Calculated properties

BaAs2O6 (P63/mcm)
functional: DFT (r2SCAN)
bulk modulus B: 119 GPa

NaAgO (I4/mmm), at 300 K
functional: DFT (r2SCAN)
median mean free path of heat carriers: 33 nm
median vg (heat carriers): 1.9 km/s
median τ of heat-carrying phonons: 17 ps

RuGe2 (I4/mcm)
functional: r2SCAN-L
average DOS within approximately ±0.4 eV of the Fermi level: 0.535 states/eV per atom

SiGe4C (Cm)
functional: hybrid DFT (HSE06)
ΔHf: 0.33 eV atom⁻¹

MgFeIr4Ga2 (P4/mmm)
functional: DFT (r2SCAN)
modulus of elasticity in shear: 113 GPa
elastic modulus: 292 GPa
Poisson ratio: 0.29
calculated density: 14.8 g/cm³
bulk modulus (K): 231 GPa
universal elastic anisotropy index: 0.16

NaLiHSiB3O8 (P21/c)
functional: PBE+D3
ΔHf: -2.38 eV atom⁻¹

LiCaBr3Cl2 (Ima2)
functional: HSEsol
electronic dielectric constant: 4.15
lowest zone-center optical phonon frequency: 23 cm^-1
highest optical phonon frequency for q → 0 including the nonanalytic term: 406 cm^-1

Cu2CdSiTe2S2 (Fmm2)
functional: HSE06 with spin–orbit coupling
intrinsic Seebeck coefficient at 600 K: -428 μV K⁻¹
intrinsic Seebeck coefficient at 900 K: -296 μV K⁻¹

CuSn(PO4)2 (P21/m)
functional: DFT (r2SCAN)
modulus of elasticity in shear: 38.4 GPa
elastic modulus: 85.4 GPa
Poisson ratio: 0.11
calculated density: 4.27 g/cm³
bulk modulus (K): 34.8 GPa
universal elastic anisotropy index: 2.1

W2IrPt (Pmm2)
functional: DFT (r2SCAN)
bare intraband plasma frequency ħω_p: 5.50 eV
lowest bare plasma energy over all polarisations: 4.04 eV
total solar absorptance of an opaque surface: 42 %
visible transmittance T_vis at a film thickness of 10 nm: 19 %
hyperbolic window width: 0.00 eV
interband ε2 averaged over 800–2500 nm: 34

Zn3ScInSe6 (R3)
functional: DFT (r2SCAN)
volume per atom: 25.8 Å3/atom

NiPt6Cu5 (P2/m)
functional: DFT (r2SCAN)
electronic density of states N(EF) with SO coupling: 0.69 per eV per atom
E_coh (SOC): 4.71 eV atom⁻¹

SrVF4 (C2/c)
functional: r2SCAN+U
pressure derivative of the band gap: 33.7 meV/GPa
calculated band gap volume deformation potential: -2.31 eV
calculated direct-gap volume deformation potential aV: -2.41 eV
fractional change in magnetic moment per fractional change in volume: 0.05
bulk modulus (K): 68.5 GPa

Mg3AuIn (C2/m)
functional: DFT (r2SCAN)
average atomic basin volume of magnesium from Bader analysis: 8.2 Å^3
average atomic basin volume of gold from Bader analysis: 39.4 Å^3
average atomic basin volume of indium from Bader analysis: 43.7 Å^3

Lu6Ge4O17 (P2/c)
functional: DFT (r2SCAN)
equilibrium crystal shape (ECS) elongation: 1.03
flatness of the minimum-surface-energy crystal shape: 1.136
fraction of the Wulff shape covered by the predominant {hkl} family: 27 %
weighted surface energy of the Wulff shape: 1.32 J/m²
formation energy of a 5 nm nanoparticle: -2.868 eV atom⁻¹
sphericity of the Wulff shape: 0.93

C4H20MnN2O10S2 (P-1)
functional: r2SCAN+U+rVV10
bulk modulus B: 29 GPa

amorphous Si89Ge11 oxide
functional: r2SCAN+rVV10
remark: a learned potential made the glass
minimum thermal conductivity κ_min at 300 K from the Cahill model: 0.99 W/(m·K)
high-temperature minimum thermal conductivity (Cahill model): 1.1 W/(m·K)
compressional wave velocity: 5.53 km/s
shear wave velocity: 3.37 km/s

WO2F (C2/c)
functional: hybrid DFT (HSE06)
max abs(m) in W atomic spheres: 0.42 μ_B

2H-WSe2, Ag on the W site
functional: hybrid DFT (HSE06)
emission FWHM at 300 K for electron capture in charge state 0: 0.18 eV

V12AlSb3 (Pmmm)
functional: DFT (r2SCAN)
magnetic moment: 0.06 μB per atom

LaNbAsO (P4/nmm)
functional: DFT (r2SCAN)
remark: metallic, and in good metals electrons carry most of the heat
ratio of bulk to shear moduli (K/G): 2.03
P-wave velocity VP: 4.86 km/s
shear wave velocity: 2.65 km/s
mean sound speed: 2.96 km/s
characteristic Debye temperature Θ: 327 K
minimum lattice contribution to the thermal conductivity: 0.78 W/(m·K)

VNi6Pt5 (Immm)
functional: DFT (r2SCAN)
N_3d(EF) of V in states/(eV·V atom): 1.06
N_3d(EF) of Ni in states/(eV·Ni atom): 1.13
N_5d(EF) of Pt in states/(eV·Pt atom): 0.61

ScCo2Al (Pm-3m)
functional: DFT (r2SCAN)
remark: doubtful: the cells may be in different spin or electronic states, so their differences needn't come from the stated change
GH: 92.83 GPa
Young's modulus (Voigt–Reuss–Hill average): 232.7 GPa
elastic constant C11: 266.3 GPa
elastic constant C12: 102.9 GPa
elastic constant C44: 101.1 GPa

Al0.875Ga0.125As/In0.5625Ga0.4375As0.5625P0.4375 on Al0.875Ga0.125As(001)
functional: HSE06 with spin–orbit coupling
conduction band offset of In0.5625Ga0.4375As0.5625P0.4375 with respect to Al0.875Ga0.125As: -0.390 eV
valence band offset of Al0.875Ga0.125As with respect to In0.5625Ga0.4375As0.5625P0.4375: -0.449 eV
calculated band gap Eg of Al0.875Ga0.125As: 1.985 eV
calculated band gap Eg of In0.5625Ga0.4375As0.5625P0.4375: 1.146 eV

CaNbO3 (R-3c)
functional: DFT (r2SCAN)
calculated density: 4.86 g/cm³

CaPd2PAs (I4mm)
functional: MACE-MPA-0 (machine-learned potential)
remark: without LO-TO splitting
maximum zone-center phonon frequency (no LO-TO splitting): 268 cm^-1

Hf2Zr4Ti (C2/m)
functional: DFT (r2SCAN)
bulk modulus B: 91 GPa

orthorhombic V2O5 (Pmmn)
functional: hybrid DFT (HSE06)
calculated energy band gap: 3.26 eV
experimental value: band gap = 2.3 eV

Ag3NbTe2Se2 (Cmm2)
functional: r2SCAN+rVV10
vibrational Helmholtz energy A_vib at 50 K: 22 meV per atom
vibrational Helmholtz energy A_vib at 100 K: 15 meV per atom
vibrational Helmholtz energy A_vib at 200 K: -13 meV per atom
vibrational Helmholtz energy A_vib at 298 K: -52 meV per atom
vibrational Helmholtz energy A_vib at 600 K: -215 meV per atom
vibrational Helmholtz energy A_vib at 1000 K: -491 meV per atom

MgRuAs (P-62m)
functional: DFT (r2SCAN)
Re(ε) at 633 nm: 3.7
ε″(633 nm): 17

Cu2MnGeTe2S2 (Fmm2)
functional: DFT (r2SCAN)
convex hull distance ΔE_hull: 84 meV per atom
E_coh: 3.54 eV atom⁻¹
calculated density: 5.18 g/cm³
ΔHf (incl. SOC): -0.363 eV atom⁻¹

ZrTi3Sb2P2 (P3m1)
functional: DFT (r2SCAN)
intraband plasma frequency Ωp: 2.2 eV
rms Fermi velocity: 0.32 ×10⁶ m/s
logarithmic moment ωln of the Eliashberg function: 23 meV
Allen–Dynes root-mean-square phonon frequency ω2: 28 meV
EPC constant λ × second moment of the phonon energy ⟨ω²⟩: 120 meV²
phonon energy at 50% of the integrated e-ph coupling strength λ: 26 meV